* rhombohedral Ni₄Al₃Si(213̄1) slab [R3, No. 146]: RPBE (remark: on the NiAl side of (21−31), O next to Al, H to Ni) RPBE activation energy for H₂O dissociation from the gas phase 0.19 eV, ΔE‡(H₂O* dissociation, RPBE) 0.52 eV, E_TS for H₂O dissociation in RPBE 0.19 eV, dissociative chemisorption energy of H₂O with fragments on neighbouring sites at the RPBE level -1.20 eV